r²SCAN predicts that CuIr₂O₅ (P2/m) has a formation enthalpy of -0.85 eV/atom. GGA-PBEsol gives GdSnO (P4/nmm) a ρ (I ∥ a) at 300 K of 18 micro-ohm cm and a resistivity parallel to c at 300 K of 180 micro-ohm cm. r2SCAN+rVV10 predicts that Tc₂OBr₂Cl₄ (101) (C2/m) has an E_surf of 0.18 J m⁻². G0W0 with spin-orbit coupling gives gallium(I) tetrachloroaluminate (GaAlCl₄) (P2₁/c) a computed electronic band gap of 7.40 eV. CAM-B3LYP gives C₁₀H₉ClN₂O (P1̄) a computed electronic band gap of 6.99 eV. r²SCAN predicts that VFeCoRh (Pmmm) (remark: doubtful) has a bulk modulus of 190 GPa. r2SCAN with HSE06 band edges predicts that an oxygen atom occupying a phosphorus lattice site in BeGeP₂ (I4̄2d) has a zero-phonon line for hole capture in charge state -1 of 1.05 eV, a relaxation energy for hole capture in charge state -1 of 0.35 eV, an average vibrational quantum for hole capture by a center of charge -1 of 36 meV, a S (Huang–Rhys, lower bound) for h⁺ capture at q = -1 of 9.8, a classical energy barrier for hole capture by multiphonon emission at charge -1 of 0.35 eV and a vertical emission energy for radiative hole capture by the -1 state of 0.70 eV. r²SCAN predicts that TaNi₂Zn (P4/mmm) has an ωp of 5.46 eV, a r.m.s. Fermi speed of 5.23 ×10⁵ m/s, a ρ·λ of 9.03 ×10⁻¹⁶ Ω m², a smallest intraband plasma frequency of 4.73 eV, a maximum plasma frequency of 5.80 eV and a resistivity–mean free path product along the best axis of 7.63 ×10⁻¹⁶ Ω m². r²SCAN gives palladium(IV) fluoride (PdF₄) (Fdd2) a longitudinal piezoelectric e constant maximised over direction of 0.30 C/m², a maximum longitudinal piezoelectric strain constant of 7.5 pC/N, a maximum piezoelectric strain constant in shear of 6.1 pC/N, an absolute value of the hydrostatic piezoelectric modulus dh of 8.8 pC/N, a largest longitudinal open-circuit electric field per unit uniaxial stress of 217 mV m/N and a square of the maximum thickness-mode electromechanical coupling factor of 6.8 %. r²SCAN gives FeNi₄Rh (P6/mmm) an imaginary part of the dielectric constant due to interband transitions at 0.5 eV of 107, an imaginary part of the dielectric constant due to interband transitions at 0.75 eV of 45, an imaginary part of the dielectric constant due to interband transitions at 1 eV of 44, an imaginary part of the dielectric constant due to interband transitions at 1.25 eV of 53, an imaginary part of the dielectric constant due to interband transitions at 1.5 eV of 51 and an imaginary part of the dielectric constant due to interband transitions at 2 eV of 30. r²SCAN gives Ba₂SrZn₂ (Cmmm) a n(Ba 5p) per atom summed over filled states of 6.0, a barium 5p band centre (filled states only, Fermi level at zero) of -14.30 eV, a n(Zn 3d) per atom summed over filled states of 10 and a zinc 3d band centre (filled states only, Fermi level at zero) of -7.35 eV. rVV10 predicts that hexagonal close-packed argon (at 8 gigapascals) has a wavenumber of the lowest-lying optical phonon at the Brillouin zone centre (negative if imaginary) of 83.53 cm⁻¹. r²SCAN gives Na₃AgO₂ (Ibam) (T = 300 K) a κL,a of 4.7 W/mK, a lattice thermal conductivity along [010] of 3.6 W/mK and a lattice thermal conductivity κl in the c direction of 4.8 W/mK. HSE06 fit to orders predicts that Fe2MoO6 (Cc) (transition: Néel) has a MFA antiferromagnetic ordering temperature T_N by total-energy mapping with the HSE06 hybrid functional of 548 K, a HSE06 Weiss constant from a fit to ordered spin states of -555 K, a width of the magnon spectrum from mapping HSE06 energies of magnetic orders onto a spin model of 84 meV and a magnon velocity from HSE06 energy mapping of 14.2 km/s. r²SCAN predicts that BaCoTaO₅ (C2/c) has a maximum local spin moment of 2.883 μB. r2SCAN+rVV10 gives a-Si₀.₂B₀.₈:H (5 at.% H, mass density 1.987 g cm⁻³) (remark: a learned potential made the glass) an E of 158.324 GPa, a mean coordination number (MCN) of 5.458, a bond length (mean) of 1.888 Å, a formation energy per atom of 0.282 eV/atom and a P of -4.783 GPa. DFT-LDA predicts that Lu₂RhIr (Fm3̄m) has a computed electronic band gap of 0.00 eV. HSE predicts that Cs₃Bi₅Cu₂S₁₀ (Pnnm) has a computed smallest direct gap of 1.48 eV, a computed band gap with SOC of 1.00 eV and a computed direct band gap with SOC of 1.00 eV. r2SCAN+U gives RbCuAlF6 (Pnma) an energy above the ground-state hull of 0.0 meV atom⁻¹ and a density ρ of 4.04 g/cc. r²SCAN predicts that ScPdGe (P-62m) has an ωp of 3.8 eV, an rms Fermi velocity √⟨v_F²⟩ of 0.38 ×10⁶ m/s, an ω_log of 13 meV, a λ-weighted rms phonon frequency √⟨ω²⟩ of 16 meV, a product λ⟨ω²⟩ of electron-phonon coupling strength and mean-square phonon energy of 170 meV² and an energy below which phonons contribute 50% of the EPC constant λ of 13 meV. r²SCAN predicts that Ta3Nb2B6 (Amm2) has a density ρ of 11.19 g/cc, an E_compound − E_competing phases of 1 meV atom⁻¹, an energy of cohesion of 7.57 eV/atom and a Fermi-level density of states of 0.24 per eV per atom. the study of doping limits (r2SCAN, against HSE06's band edges) gives Cu2ZnSiTe3S (Cm) an E_CBM − E_pin for n-type doping of 0.78 eV and a p-type doping limit relative to the valence band maximum of -0.16 eV. r²SCAN predicts that ZnGa₂SeSTe₂ (P1) ((100) in-plane biaxial strain of -1%) has a wavenumber of the lowest-lying optical phonon at the Brillouin zone centre (negative if imaginary) of 70.85 cm⁻¹, an ε∞ (isotropic average) of 7.668 and an orientationally averaged refractive index in the long-wavelength limit of 2.769. r²SCAN gives Y₄MgAu (F4̄3m) an electron count per formula unit in the interstitial region of 0.27. r2SCAN+D4 predicts that Mg₂SeI₂ (P3̄m1) has an electron effective mass of 0.39 mₑ. r²SCAN gives a zinc atom occupying a tin lattice site neighboring a zinc atom occupying a tin lattice site in rutile stannic oxide (remark: Zn_Sn–Zn_Sn(-4) may not be converged) a trap level Et − Ev (3−/4−) of 1.94 eV. HSEsol gives double perovskite strontium aluminum tantalate a cell volume per atom of 11.5 Å^3/atom. r²SCAN gives CaRhN (P42/mmc) (remark: metallic, and in good metals electrons carry most of the heat) a Pugh's ratio B/G of 2.04, a compressional wave velocity of 5.78 km/s, a transverse sound velocity of 3.15 km/s, a mean acoustic wave velocity of 3.51 km/s, a Debye temperature TD of 413 K and an amorphous limit of the lattice thermal conductivity of 1.1 W/mK. r²SCAN gives Sr₂MgZn₃Al₄ (P4̄m2) an ε′(633 nm) of -4.0 and an imaginary permittivity ε″ at 633 nm of 24. HSE predicts that C2S (Ca₂SiO₄) (P2₁/c) has a computed electronic band gap of 6.51 eV. r²SCAN predicts that Y₃Ru₃Ga₈ (Immm) has an average Bader volume of Y of 15.6 Å3, an average Bader volume of Ru of 19.8 Å3 and an average Bader volume of Ga of 18.2 Å3. r²SCAN gives Na₃BiSc₂Se₆ (C2/m) an energy above the ground-state hull of 10 meV atom⁻¹, an energy of cohesion of 3.90 eV/atom, a density ρ of 4.78 g/cc and an energy of formation including the spin-orbit interaction of -1.475 eV/atom.